DFT results

| Formula | Theory | Constant-volume heat capacity (Cv, 50 K) [J/(mol K)] | Constant-volume heat capacity (Cv, 100 K) [J/(mol K)] | Constant-volume heat capacity (Cv, 200 K) [J/(mol K)] | Constant-volume heat capacity (Cv, 298 K) [J/(mol K)] | Constant-volume heat capacity (Cv, 600 K) [J/(mol K)] | Constant-volume heat capacity (Cv, 1000 K) [J/(mol K)] |
|---|---|---|---|---|---|---|---|
| tetradymite Bi2Te2S | r2SCAN+rVV10 | 67.5 | 102.5 | 118.5 | 121.5 | 124.0 | 124.5 |
| pyrochlore Nd2Tc2O7 | DFT (r2SCAN) | 34 | 89 | 173 | 216 | 256 | 267 |